Calculated properties

Cu2MgIn2S5 (C2221); r²SCAN+rVV10; atomic volume: 21.2 Å^3/atom
Ti₂Ni₂InSb (No. 122); r2SCAN meta-GGA; atomic volume: 17.1 Å^3/atom
BiInO2S (P4mm); DFT-LDA; atomic volume: 17.9 Å^3/atom
zinc-blende SiGe (F-43m), -1% biaxial strain in the (110) plane; AM05; atomic volume: 21.4 Å^3/atom
MgCdGe₂As₄ (No. 82), +1% [100] uniaxial strain; r2SCAN meta-GGA; atomic volume: 25.0 Å^3/atom
Ca₃Ti₂VN₆ (No. 11); r2SCAN meta-GGA; atomic volume: 13.1 Å^3/atom
Hg3Pb2Se5 (R3m); DFT-LDA; atomic volume: 31.1 Å^3/atom
KCN₅O₂ (No. 9); HSE06 hybrid DFT; atomic volume: 14.7 Å^3/atom
BaFeCoP₂ (No. 119); MACE-MPA-0 (machine-learned potential); atomic volume: 18.1 Å^3/atom
MgPdZn₄ (No. 216); r2SCAN meta-GGA; atomic volume: 14.5 Å^3/atom
ReGaSi (No. 129); DFT (PBEsol); atomic volume: 13.6 Å^3/atom